DFT results

CaYO2Cl (C2/m) by GGA-PBEsol (remark: doubtful) -> direction-averaged hole mass m_h (harmonic mean) 1.658 m0
Y4GaI5 (#12) by r2SCAN+rVV10 -> number of electrons in occupied 4d states per Y atom 2.1, occupied Y 4d band centre relative to E_F -2.86 eV, number of electrons in occupied 4s states per Ga atom 1.2, occupied Ga 4s band centre relative to E_F -6.28 eV, number of electrons in occupied 4p states per Ga atom 2.7, occupied Ga 4p band centre relative to E_F -1.49 eV
Li4Ca(BO3)2 (#58), vacant B site (Va_{B}) by r2SCAN with HSE06 band edges -> ZPL energy for hole capture by the -2 charge state 3.50 eV, relaxation energy for hole capture in charge state -2 2.41 eV, mean phonon energy ħω for hole capture at q = -2 22 meV, lower limit on the Huang–Rhys factor for hole capture by a center of charge -2 109.0, classical activation barrier to radiationless hole capture at a centre of charge -2 0.12 eV, emission peak energy for radiative hole capture in charge state -2 1.09 eV
CuMn2InSe4 (I-42m), at 300 K by r2SCAN+rVV10 -> frequency at 50% cumulative lattice thermal conductivity 30 cm^-1, frequency at 90% cumulative lattice thermal conductivity 70 cm^-1